[r2SCAN+rVV10 with HSE06 band edges] platinum(110)/1L bismuth oxyiodide junction (remark: this method failed a lab check: a barrier's change between two contacts, against spectra): Schottky barrier Φp = 2.388 eV